First-principles data

Q: What does r2SCAN give for Ag3In3Ga8 [Immm, No. 71]?
A: The absorptive part of the interband relative permittivity at 3 eV is 9.7 and the absorptive part of the interband relative permittivity at 5 eV is 2.7.

Q: What does PBEsol give for ZnSiO3 [R3c, No. 161]?
A: The bulk modulus K is 248 GPa.
Measurements on ZnSiO3 (ilmenite) find a bulk modulus of 216 GPa (K' assumed 4, static compression XRD).

Task: estimate the r2SCAN result for MnPd3Zn12 [P4/mmm, No. 123].
Answer: worst-axis resistivity scaling figure of merit ρ0 × λ 12.6 ×10⁻¹⁶ Ω m² and current spin polarization 44 %

Task: estimate the r2SCAN result for Li2UGeSe4 [P2/m, No. 10].
Answer: volume 23 Å3/atom